Formula	Symmetry	Case	Method	Remark	Bulk modulus [GPa]	experiment
Co8Sn	I4/mmm	-	GGA-PBEsol	-	207	-
BaV2O6·H2O	P212121	-	r²SCAN	-	34	-
ScHfAl4	F-43m	-	GGA-PBEsol	-	109	-
K2Zn(CN)4	Fd-3m	-	AM05	-	15	-
Co2Ga2Ge	P-3m1	-	r²SCAN	-	164	-
BaSrC4	Cm	1/1 superlattice	PET-OMat-S+D3(BJ) (machine-learned potential)	-	45	-
HfCrPt4	Pmmm	-	PET-OMat-S (machine-learned potential)	not the ground state	211	-
calcite CaCO3	R-3c	-	r2SCAN, Reuss's bound at 300 K	-	76	bulk modulus 76.8 GPa (calcite, isotropic polycrystalline average)
Ti3SiO	Cmcm	-	r²SCAN	-	182	-
SrCu2Ge2O7	Pnma	-	r2SCAN+U	-	85	-
Sr3SiO5	P-43m	-	rigid-ion Morse (force field)	-	72	-
SrLa2Co3O9	C2/c	-	r2SCAN+U	-	156	-
Ca4Pd3	R-3m	-	r²SCAN	-	46	-
CaYRh2Ga	Imm2	-	r²SCAN	-	97	-
Na3MnO4	Pmn21	-	r2SCAN+U	-	51	-
CdAlO2	R-3m	-	r2SCAN+U	-	151	-